First-principles data

With r²SCAN, we obtain for orthorhombic NbZr14Sc (#38) a cell volume of 738.2 Å³ and a number of atoms in the cell of 32. With r²SCAN, we obtain for BaZn2SnGe (I4mm) a unit cell volume (Z = 2) of 237.7 Å³ and a volume per atom of 23.77 Å³. With GGA-PBEsol, we obtain for tetragonal Cs2GeCl3Br (#107) a conventional cell volume (Z = 2) of 474.3 Å³. With HSE, we obtain for triclinic TiCu2SrO4 (#2) a unit cell volume of 225.9 Å³ and a number of atoms in the cell of 16. Calculations on tetragonal SnMgCa (#129) with r²SCAN yield a unit cell volume (Z = 2) of 164.9 Å³ and a volume per atom of 27.48 Å³. Calculations on orthorhombic NiRhIrTa (#47) with LDA yield a volume of the unit cell of 53.96 Å³, a number of formula units Z of 1 and a volume per atom of 13.49 Å³. With r²SCAN+D3(BJ), we obtain for tetragonal Sn3Ge2Pb (#119) a volume of the conventional unit cell of 376.8 Å³ and a number of formula units Z of 2. Calculations on MgIr2O6 (Cmmm) with MACE-MPA-0 (machine-learned potential) yield a conventional cell volume of 399.8 Å³ and a number of atoms in the cell of 36.